Calculated properties

We ran DFT-r2SCAN on KGeTaS5 (P-1) and found that its mean Bader atomic volume of potassium is 23.5 Å³, its mean Bader atomic volume of germanium is 12.5 Å³, its mean Bader atomic volume of tantalum is 12.2 Å³ and its mean Bader atomic volume of sulfur is 30.8 Å³.